Calculated properties

formula & symmetry & theory & result \\
\hline
MnN & P63/mmc & r2SCAN & manganese 3d density of states at the Fermi energy per eV per manganese atom 0.49; nitrogen 2p density of states at the Fermi energy per eV per nitrogen atom 0.22 \\
Ca6Ir5Al7 & P63/mcm & r2SCAN & calcium 3d density of states at the Fermi energy per eV per calcium atom 0.48; iridium 5d density of states at the Fermi energy per eV per iridium atom 0.62; aluminum 3p density of states at the Fermi energy per eV per aluminum atom 0.73 \\
Au$_{2}$TaAl & P4mm & r2SCAN & gold 5d density of states at the Fermi energy per eV per gold atom 0.065; tantalum 5d density of states at the Fermi energy per eV per tantalum atom 0.45; aluminum 3p density of states at the Fermi energy per eV per aluminum atom 0.12 \\
Mg$_{4}$In$_{5}$Bi & Pmmm & r2SCAN & indium 5s density of states at the Fermi energy per eV per indium atom 0.11; indium 5p density of states at the Fermi energy per eV per indium atom 0.40; bismuth 6s density of states at the Fermi energy per eV per bismuth atom 0.044; bismuth 6p density of states at the Fermi energy per eV per bismuth atom 0.48 \\